DFT results

ZnInAlSe4 (I-4), (100) surface by r²SCAN → surface ionisation energy 6.10 eV
(001) monoclinic MoDyO4Cl surface (C2/m, No. 12), terminated by O over Mo, from the bulk band edges by r²SCAN (remark: 4f levels left out) → surface ionisation energy 8.21 eV
CaMoO4 (I41/amd), (110) surface, ending in 2 O over CaMo, from the bulk band edges by r²SCAN → surface ionisation energy 8.24 eV
(0001) rhombohedral SnRh2MgO6 surface (R3, No. 146), terminated by Sn over 3 O, from the bulk band edges by r²SCAN → surface ionisation energy 5.11 eV
(100) monoclinic Sn2TeS surface (P2_1/m, No. 11) by r²SCAN → surface ionisation energy 4.48 eV
(100) orthorhombic Nb2BaO6 surface (Pbam, No. 55), terminated by O over O and O, from the bulk band edges by r²SCAN → surface ionisation energy 6.48 eV
(010) orthorhombic CdSO4 surface (Cmcm, No. 63), terminated by 2 O over S, from the bulk band edges by HSE06 → surface ionisation energy 9.48 eV
calcite CaCO3 (R-3c), (10-14) surface, ending in O over CaCO, from the bulk band edges by HSE06 → surface ionisation energy 7.48 eV
rhombohedral UO2F2 (R-3m, No. 166), free-standing 2D crystal, 3-layer by SOGGA → surface ionisation energy 8.61 eV
(100) AlScO3 perovskite surface (Pnma, No. 62), terminated by 2 O over Sc, from the bulk band edges by HSE06 → surface ionisation energy 7.78 eV
(110) cubic RhThSb surface (F-43m, No. 216), 4.7 Å thick layer by TASK → surface ionisation energy 3.08 eV
pseudowollastonite (CaSiO3) (C2/c, No. 15), (010)-oriented surface, terminated by 2 O over 2 Si, 4 O, 4 Ca, 4 O, 2 Si, 2 O and Ca4Si2O10, from the bulk band edges by HSE06 → surface ionisation energy 7.37 eV